{"formula": "orthorhombic Cd2Mg2CsAs3", "sg": "Pmmm", "xc": "PET-MAD-S 1.6 (machine-learned potential)", "cell volume [Å³]": 218.3, "number of atoms in the cell": 8}